Simulation summary

La<sub>3</sub>CTe<sub>2</sub> (C2/c) / r2SCAN+rVV10 / ε<sub>2</sub> at 0.5 eV excluding the intraband (Drude) term 11 / ε<sub>2</sub> at 0.75 eV excluding the intraband (Drude) term 2.1 / ε<sub>2</sub> at 1 eV excluding the intraband (Drude) term 1.4 / ε<sub>2</sub> at 1.25 eV excluding the intraband (Drude) term 1.6 / ε<sub>2</sub> at 1.5 eV excluding the intraband (Drude) term 2.7 / ε<sub>2</sub> at 2 eV excluding the intraband (Drude) term 7.5
CoCu2Al8 (C2/m) / r2SCAN / ε<sub>2</sub> at 3 eV excluding the intraband (Drude) term 21 / ε<sub>2</sub> at 5 eV excluding the intraband (Drude) term 6.1